[the RPA on a reaction (on r2SCAN's orbitals)] ZrCu2P2 (#164): energy given off on taking up solid S by the RPA = 1.02 eV per S atom